Computed values

r2SCAN predicts that Sc4SiS3 (I4/mmm) has an average volume per atom of 18.4 Å³/atom.